Ba4Zn2SbAsBi2 (space group Cm); r2SCAN+D3(BJ)-ATM; unit cell volume 728.9 Å³; number of formula units Z 2
triclinic Li2InScSe3S (space group P1, No. 1); DFT (r2SCAN); unit cell volume (8 atoms) 203.9 Å³; volume per atom 25.49 Å³